Simulation summary

Hf2Ti7Zn10Zr (I4mm)
functional: PET-OMat-S (machine-learned potential)
cell volume V: 654.9 Å³
number of formula units Z: 2
volume per atom: 16.37 Å³

Li2ZnTiO4 (I-42m)
functional: HSE06
cell volume: 177.4 Å³
number of atoms in the cell: 16

Sn4PbSeTe4 (Cm)
functional: PBEsol
unit-cell volume: 610.6 Å³
number of atoms in the cell: 20

B2C2Yb (Pbcn)
functional: r2SCAN
unit cell volume: 219.0 Å³
number of formula units Z: 4
volume per atom: 10.95 Å³

LiO2Tl (I-42d)
functional: r2SCAN
unit cell volume: 218.7 Å³
number of formula units Z: 4
volume per atom: 13.67 Å³

PbV2O6 (C2/m)
functional: r2SCAN+U
volume of the conventional unit cell: 235.1 Å³
number of formula units Z: 2

K2LaScNb4O12 (I4/mmm)
functional: PBE
unit-cell volume: 523.6 Å³
number of formula units Z: 2

FePd (iron palladium) (R-3m)
functional: MEAM (force field)
unit cell volume (hexagonal axes, 6 atoms): 82.12 Å³

Ga3InO8Sr2 (R-3m)
functional: r2SCANh
unit-cell volume (hexagonal axes, 42 atoms): 546.6 Å³

CGe5Si8Sn2 (Pm)
functional: PBEsol
unit cell volume (16 atoms): 336.5 Å³

AsH2KZn2 (P21/m)
functional: r2SCAN
unit cell volume (12 atoms): 235.8 Å³

AsCsLi2S4 (I-42m)
functional: r2SCAN
unit cell volume (16 atoms): 405.6 Å³
volume per atom: 25.35 Å³

MnS8Ta4 (P63/mmc)
functional: r2SCAN+rVV10
cell volume V (Z = 2): 475.3 Å³

BaPtSrZn (R3m)
functional: PBEsol
unit cell volume (hexagonal axes): 405.2 Å³
number of formula units Z: 3

Sn4S6TeSe (R3m)
functional: MACE-MPA-0+D3(BJ) (machine-learned potential)
cell volume V (hexagonal axes): 872.7 Å³
number of formula units Z: 3
volume per atom: 24.24 Å³

Pd2PtSc4Zn (C2/m)
functional: HSE06
cell volume: 290.1 Å³
number of formula units Z: 2

AsAuO7P2 (C2)
functional: PBEsol
unit cell volume (22 atoms): 283.4 Å³

CaNi2O8P2 (P-3)
functional: PBE+U
unit cell volume: 177.1 Å³
number of atoms in the cell: 13

FeB-type PtY
functional: PET-OMat (a learned potential that was trained on PBE), at its own relaxed structure and not DFT's
cell volume V (8 atoms): 178.7 Å³
volume per atom: 22.34 Å³

B2Fe3 (Pnma)
functional: PBE
cell volume: 177.0 Å³
number of atoms in the cell: 20
volume per atom: 8.850 Å³

orthorhombic tridymite (silicon(IV) oxide) (C2221)
functional: PBEsol
conventional cell volume: 367.2 Å³
number of formula units Z: 8
volume per atom: 15.30 Å³

FeSi2Zr2 (C2/m)
functional: HSE06
cell volume V (20 atoms): 316.3 Å³

HfMoO4 (P2/c)
functional: r2SCAN+U
unit cell volume (Z = 2): 143.4 Å³

inverse perovskite LiSrH3 (Pm-3m)
functional: PET-MAD-S 1.6 (machine-learned potential)
unit cell volume: 54.93 Å³
number of atoms in the cell: 5
volume per atom: 10.99 Å³

Co5Nb4V (P4/mmm)
functional: MACE-MPA-0 (machine-learned potential)
cell volume (10 atoms): 138.0 Å³

Fe7Mo4Ta2 (R-3m)
functional: PBE
volume of the conventional unit cell (hexagonal axes, Z = 3): 518.3 Å³

PdAg4Cd2In (R-3m)
functional: BLYP
unit cell volume (hexagonal axes, Z = 3): 491.9 Å³

Cl6PuTl2 (P-3m1)
functional: PBEsol
volume of the unit cell: 256.6 Å³
number of atoms in the cell: 9
volume per atom: 28.51 Å³

CuScSe2 (P3m1)
functional: HSE06
unit cell volume: 84.96 Å³
number of atoms in the cell: 4

Ir6MnTi (P-6m2)
functional: SevenNet-0 (machine-learned potential)
unit cell volume (Z = 1): 114.2 Å³

BeTa2 (I4/mcm)
functional: PET-OMAD-S (machine-learned potential)
conventional cell volume (12 atoms): 173.5 Å³

V3Cr3Ge2 (R32)
functional: r2SCAN
volume of the conventional unit cell (hexagonal axes): 301.2 Å³
number of formula units Z: 3
volume per atom: 12.55 Å³